Simulation summary

According to AM05, Ga3SiCN3 (space group Pm) (remark: doubtful: it includes the strain energy of another functional's geometry) has an E$_f$ of -0.62 eV per atom.

At the DFT-HSE06 level, a carbon interstitial (C$_\text{i}$) in a-O-In-Ga-Zn (14.3 at.% In, 14.3 at.% Ga and 14.3 at.% Zn, balance O) (average over sites) (remark: this method missed its lab check; a learned potential made the glass; only 1 of 6 sites gave a value) shows an ε$_{vert}$(+1→+2) − E$_{VBM}$ of 0.45 eV and a vertical transition level (+1 → +2), depth below the conduction band minimum of 2.25 eV.

According to r2SCAN+D3(BJ), C18H12N2Se2 (space group P-1) (remark: doubtful: it relaxed to a cell whose proportions differ from the given one's by over 8%) has an isotropic shear modulus μ (Hill approximation) of 5.80 GPa, a VRH Young's modulus of 15.17 GPa and a ν$_H$ of 0.308.

According to DFT-HSE06, the (110) surface of SrCaMo2O8 (space group I-4m2) (ending in 2 O over SrMo, from the bulk band edges) has an E$_{vac}$ − E$_{VBM}$ of 8.58 eV.

At the a dielectric-dependent hybrid with spin–orbit coupling level, β-Al$_{1.25}$In$_{0.25}$Ga$_{0.5}$O$_3$/β-Ga$_2$O$_3$ on a ($\bar{2}$01) β-Al$_{1.25}$In$_{0.25}$Ga$_{0.5}$O$_3$ substrate (remark: this method failed a lab check: barrier for holes) shows a VBM of the first layer relative to the second layer of -0.095 eV.

According to the study of a defect (r2SCAN, against HSE06's band edges, with one trapped carrier's self-interaction removed), a beryllium interstitial (Be$_\text{i}$) in orthorhombic AgTaP$_2$O$_6$(P$_2$O$_7$) (space group P2$_1$2$_1$2$_1$, no. 19) has a defect formation energy at mid-gap under the most favorable growth conditions of 1.86 eV and an interstitial formation energy at mid-gap (elemental reference) of -2.81 eV.

At the r2SCAN+rVV10 level, monolayer YOBr stacked on monolayer Bi$_2$Te$_2$S shows an E$_{bind}$ of 11.4 meV/Å², an interlayer separation of 3.64 Å and an interface dipole Δ of -0.0973 eV.

According to DFT-r2SCAN, orthorhombic Co$_3$Ga$_2$Ge (space group Cmmm, no. 65) (sheared by +3.6% between the [100] and [001] axes) has a softest optical mode frequency at q = 0 (negative if unstable) of 107.8 cm^-1.

According to DFT-HSE06, tetragonal Ir$_2$Cu (space group I4/mmm, no. 139) has a softest optical mode frequency at q = 0 (negative if unstable) of 134.3 cm^-1.

At the r2SCAN+rVV10 level, Cu2S3 (space group Fdd2) shows a calculated density of 4.08 g/cm³, a signed distance to the hull of all other phases (positive above) of 152 meV atom⁻¹ and a cohesion energy of 3.59 eV per atom.

At the PBEsol+D3(BJ) level, triclinic Zn$_4$Sn$_4$PNAs$_6$ (space group P1, no. 1) (remark: doubtful: it includes the strain energy of another functional's geometry) shows an E$_f$ of -0.05 eV per atom.

At the DFT-r2SCAN level, La3ONS2 (space group C2/m) shows a vibrational free energy at 50 K of 40 meV atom⁻¹, a vibrational free energy at 100 K of 37 meV atom⁻¹, a vibrational free energy at 200 K of 21 meV atom⁻¹, a vibrational free energy at 298 K of -4 meV atom⁻¹, a vibrational free energy at 600 K of -124 meV atom⁻¹ and a vibrational free energy at 1000 K of -342 meV atom⁻¹.

At the DFT-r2SCAN level, orthorhombic BaMgPdGa$_2$ (space group Imm2, no. 44) shows an abs. cross section per particle volume (small sphere in water, 400–700 nm) of 21 μm²/μm³ and an abs. cross section per particle volume (small sphere in water, 700–1350 nm) of 5.0 μm²/μm³.

According to DFT-r2SCAN, V12CoGa3 (space group Pmmm) has a volume per atom of 13.2 Å3/atom.

According to r2SCAN+U, triclinic Cu$_2$FeSbO$_6$ (space group P1, no. 1) has a per-atom electron population of the occupied Sb(5p) states of 1.1, a centroid of the occupied Sb 5p PDOS (E$_{VBM}$ = 0) of -5.36 eV, a per-atom electron population of the occupied O(2p) states of 5.1 and a centroid of the occupied O 2p PDOS (E$_{VBM}$ = 0) of -3.24 eV.

At the r2SCAN with spin–orbit coupling level, electrons in CaPd(BO3)2 (space group R-3) shows a Seebeck coefficient α for a doping density of 1e+18/cm³ at 300 K of -773 μV/K, a Seebeck coefficient α for a doping density of 1e+19/cm³ at 300 K of -574 μV/K, a Seebeck coefficient α for a doping density of 1e+20/cm³ at 300 K of -376 μV/K and a Seebeck coefficient α for a doping density of 1e+21/cm³ at 300 K of -183 μV/K.